1. V6Cr2Mo3In in Immm, at 3 GPa: r2SCAN density of states within about 0.4 eV of the Fermi level 0.763 states/eV per atom
2. intermetallic V$_{3}$Pd$_{2}$ in I4/mmm, No. 139, neutral missing vanadium atom (13-fold site), cell size N$_{atoms}$ = 25: HSEsol density of states within about 0.4 eV of the Fermi level 0.620 states/eV per atom
3. intermetallic Ca$_{3}$MgIn$_{12}$ in P4/mmm, No. 123, neutral missing calcium atom (site 1 of 2), cell size N$_{atoms}$ = 32: HSE06 density of states within about 0.4 eV of the Fermi level 0.439 states/eV per atom
4. Ti5Pb3 in P63/mcm, +2.4% uniaxial strain along [0001]: rSCAN density of states within about 0.4 eV of the Fermi level 0.995 states/eV per atom
5. intermetallic AuAg$_{3}$In$_{2}$ in P3m1, No. 156, mercury substitutional on silver (site 4 of 6), 1 out of 24: HISS density of states within about 0.4 eV of the Fermi level 0.275 states/eV per atom
6. intermetallic Ti$_{4}$RuFe$_{3}$ in I4/mmm, No. 139, -2.25% isotropic strain within the (001) plane: r2SCAN density of states within about 0.4 eV of the Fermi level 0.331 states/eV per atom, energy relative to the unstrained cell 21.34 meV/atom, mean in-plane stress, positive in tension -11.23 GPa
7. Hf3TiN in Pm-3m: r2SCAN density of states within about 0.4 eV of the Fermi level 0.861 states/eV per atom, shear modulus (Hill average) 92.05 GPa, Young's modulus (Hill average) 230.8 GPa, elastic constant C11 263.7 GPa, elastic constant C12 102.5 GPa, elastic constant C44 100.6 GPa
8. NbWGeSi₃ in P4mm, No. 99: r²SCAN+rVV10 density of states within about 0.4 eV of the Fermi level 0.233 states/eV per atom
9. intermetallic Ti$_{3}$TaAl$_{4}$ in C2/m, No. 12, neutral hydrogen in an interstitial position, cell size N$_{atoms}$ = 32: r2SCAN density of states within about 0.4 eV of the Fermi level 0.641 states/eV per atom
10. CHf$_{6}$N in P$\bar{3}$1c, No. 163: OFR2 density of states within about 0.4 eV of the Fermi level 0.723 states/eV per atom
11. molybdenum gallium carbide (Mo$_{2}$Ga$_{2}$C) in P6$_{3}$/mmc, No. 194, oxygen substitutional on carbon, 12.5% O doping: r2SCAN density of states within about 0.4 eV of the Fermi level 0.396 states/eV per atom
12. Rh4PtGa5 in P4/mmm, neutral C interstitial, 40-atom cell: PBEsol density of states within about 0.4 eV of the Fermi level 0.360 states/eV per atom
13. zirconium vanadium antimonide (Zr$_{6}$VSb$_{2}$) in P31m, No. 157, indium substitutional on antimony, 1 out of 6: LDA density of states within about 0.4 eV of the Fermi level 0.934 states/eV per atom
14. intermetallic Ti$_{4}$CoCu$_{8}$Al$_{3}$ in P4/mmm, No. 123: MS-B86bl density of states within about 0.4 eV of the Fermi level 0.559 states/eV per atom, spin polarisation near the Fermi level 5.56 %, largest spin moment on one atom 1.715 μB
15. SrPd2Au4 in I4/mmm: HSE06 density of states within about 0.4 eV of the Fermi level 0.232 states/eV per atom
16. intermetallic NpSn$_{3}$ in P4/mmm, No. 123, +1.5% isotropic strain within the (100) plane: LDA density of states within about 0.4 eV of the Fermi level 1.833 states/eV per atom, largest spin moment on one atom 3.623 μB [lab value: unstrained NpSn3 (AuCu3 type, Pm-3m): ordered moment 0.3 μB (for Np, Mössbauer resonance)]